When LiCa (No. 123) is calculated with GGA-PBEsol (remark: doubtful: the cell and its end members may not have kept one structure), the ΔE_mix vs. Fm3̄m Ca and Fm3̄m Li is 13.25 meV per atom. We ran HSE06 on Rb₂SnSb₂Se₆ (No. 147) and found that its calculated bandgap energy is 1.32 eV.